Q: What does DFT (r2SCAN) give for R-phase bismuth ferrite (start: r²SCAN)?
A: The r²SCAN bandgap before the G₀W₀ correction is 1.92 eV.

Q: What does derived from DFT (r2SCAN) give for Ho3CuGeS7 in P6_3 (remark: 4f levels left out)?
A: The r²SCAN bandgap before the G₀W₀ correction is 2.05 eV.